crystal	space group	functional	remark	ΔE_mix vs. R-3 BaBiO3 and R-3 BaSbO3 [meV atom⁻¹]
Ba2BiSbO6	R-3, #148	N12-SX	doubtful: it includes the strain energy of another functional's geometry	-145.3